Cd4SSe3 (space group Pm) was studied in DFT-PBEsol, where its unit cell volume equals 218.8 Å³, its number of formula units Z equals 1 and its volume per atom equals 27.35 Å³.